First-principles data

crystal; space group; system; method; remark; result
AlFeGe; P4₂/mmc, tetragonal; -; WC; -; electronic density of states near the Fermi level (within about 0.4 eV) 0.677 states/eV per atom
Pt substituting for Ni at the NiGe(212)/Ge(001) interface; -; 1.55 x 10^14 cm^-2; HSE06 hybrid DFT; "an idealized interface; the same calculation in r2SCAN failed its lab check"; "electron barrier height 0.60 eV; hole barrier height 0.14 eV"